DFT results

Calculations on SbAs3Te6 (space group P21/m) with r²SCAN+D4 yield a magnetic moment per formula unit of 0.00 μB.
Calculations on AgZnGaS3 (space group I-42d) with r²SCAN+rVV10 yield a total magnetic moment of 0.00 μB per formula unit.
With r²SCAN+rVV10, we obtain for Cs2KAuO2 (space group P4_2/mnm, #136) a magnetic moment per formula unit of 0.00 μB.
With DFT-r2SCAN, we obtain for Mo3B4 (space group Immm, #71) a total magnetic moment per formula unit of 0.00 μB.
With DFT-r2SCAN, we obtain for Tc2RuP4 (space group C2/m) a total magnetic moment of 0.00 μB/formula unit.
Calculations on Li7Cu2Ga (space group Imma, #74) with DFT-r2SCAN yield a net magnetic moment of 0.00 μB per formula unit.
Calculations on CeZnPb (space group P63/mmc) with DFT-PBEsol (remark: another spin order may be lower) yield a net magnetic moment of 0.79 μB per formula unit.
Calculations on FeZrCl6 (space group C2/c, #15) with r²SCAN+U+rVV10 yield a magnetic moment of 0.00 μB/formula unit.
With r²SCAN+rVV10, we obtain for RaPt2 (space group P6/mmm, #191) a magnetic moment of 0.00 μB/formula unit.
With r²SCAN+U, we obtain for HfV15O40 (space group I4, #79) (remark: the magnetic order is undecided) a magnetic moment of 1.00 μB/formula unit.
With HSE06+D3, we obtain for Zr3Po3Cl14 (space group P-1) a total magnetic moment of 0.00 μB/formula unit.
With DFT-PBEsol, we obtain for CaZrSi2O7 (space group C2) a net magnetic moment of 0.00 μB per formula unit.
Calculations on MgMo6O12 (space group R-3, #148) with DFT-r2SCAN yield a magnetic moment of 0.00 μB per formula unit.
With r²SCAN+rVV10, we obtain for InAsSe (space group C2/m, #12) a net magnetic moment of 0.00 μB per formula unit.
Calculations on CsCr(PO4)2 (space group C2/m, #12) with r²SCAN+U yield a net magnetic moment of 1.00 μB per formula unit.
Calculations on Li2EuGeS4 (space group I-42m, #121) with HSEsol (remark: in its own antiferromagnetic order) yield a magnetic moment of 0.00 μB/formula unit.
With DFT-r2SCAN, we obtain for Hf5Ti2CuAl (space group Cmmm, #65) a M_tot per f.u. of 0.00 μ_B.
With DFT-PBEsol, we obtain for V2MnGeN (space group I4/mcm) (remark: another spin order may be lower) a magnetic moment of 1.98 μB/formula unit.
With DFT-r2SCAN, we obtain for Yb3Ag4 (space group Immm, #71) a magnetic moment of 0.00 μB/formula unit.
Calculations on RbCaAs (space group P4/nmm, #129) with DFT-r2SCAN yield a net moment of 0.00 μB/formula unit.
Calculations on CaTiFe4 (space group F-43m, #216) with rev-vdW-DF2 (remark: doubtful; another spin order may be lower) yield a magnetic moment of 5.14 μB per formula unit.
Calculations on Pa2RhSb4 (space group P-4m2, #115) with DFT-PBE yield a total magnetic moment per formula unit of 0.00 μB.
Calculations on Cu3InSnSe5 (space group Cm, #8) with r²SCAN+rVV10 yield a magnetic moment of 0.00 μB per formula unit.
Calculations on CsAu (space group P6_3/mmc, #194) with DFT-r2SCAN yield a magnetic moment per formula unit of 0.00 μB.
With r²SCAN+rVV10, we obtain for AlCrSe3 (space group Cmc2_1, #36) a net magnetic moment of 3.0 μB per formula unit.
With r²SCAN+rVV10, we obtain for BiSbAs2 (space group Pmc2_1, #26) a total spin moment of 0.00 μB per formula unit.
Calculations on SrCaRu2O6 (space group Imm2, #44) with DFT (LDA) (remark: another spin order may be lower) yield a net magnetic moment of 0.97 μB/formula unit.
With r²SCANh, we obtain for PdSn7W8O32 (space group C2, #5) a total spin moment per formula unit of 0.00 μB.
With v2-sregTM, we obtain for Ta2ReS4Se2 (space group P3m1, #156) (remark: another spin order may be lower) a total spin moment of 0.65 μB per formula unit.
Calculations on SbI3 (space group R-3, #148) with DFT-PBE yield a net magnetic moment of 0.00 μB per formula unit.
With DFT-HSE06, we obtain for Co2VSiGe (space group Cmcm, #63) (remark: doubtful: the cells may be in different spin or electronic states, so their differences needn't come from the stated change; another spin order may be lower) a net magnetic moment of 3.68 μB per formula unit.
With DFT-r2SCAN, we obtain for Ni3RuSi2 (space group Pmc21) a total magnetic moment of 0.00 μB/formula unit.